* Ni2CuIn (P4/mmm, no. 123): r2SCAN cell volume (4 atoms) 51.81 Å³